DFT results

YMgPdGa (space group F-43m) was studied in r2SCAN, where its colour CIELAB (L*) equals 69, its colour CIELAB (a*) equals 10, its colour CIELAB (b*) equals -4 and its colour CIELAB (C*) equals 11.